DFT results

We ran r2SCAN on PdNbTi in P4/nmm and found that its bulk modulus K is 159 GPa.
When InB3O6 in C2 is calculated with r2SCAN, the bulk modulus K is 93 GPa.
We ran r2SCAN on KBaBi2CrTc3O12 in R3 and found that its bulk modulus K is 136 GPa.
We ran r2SCAN+D4 on C₁₂N₂Br₂F₈ in P2₁/c and found that its bulk modulus K is 13 GPa.
When Sn₄CoPr₂ in Amm2 is calculated with r2SCAN+rVV10, the bulk modulus K is 68 GPa.
When Bi₂Ca₂O₇ in Imma is calculated with r2SCAN, the bulk modulus K is 122 GPa.
When TaSc₆Te₇I₇ in P3 is calculated with r2SCAN+D4, the bulk modulus K is 21 GPa.
We ran r2SCAN on Pt₄Rh₄Nb in I4/mmm and found that its bulk modulus K is 275 GPa.
We ran r2SCAN on V₄Ge₂C in Pbam and found that its bulk modulus K is 187 GPa.
We ran r2SCAN+rVV10 on B8AsP in R3m and found that its bulk modulus K is 185 GPa.
When sudburyite (PdSb) in P6₃/mmc is calculated with PBEsol, the bulk modulus K is 123 GPa.
We ran MACE-MPA-0 (machine-learned potential) on Pd₂PtCo in Pmm2 and found that its bulk modulus K is 191 GPa.